With a constant relaxation time in r2SCAN with spin-orbit coupling, we obtain for Zr2BrCl [R3m] (temperature: 300) a Seebeck coefficient α (no doping, 300 K) of -37 μV K⁻¹.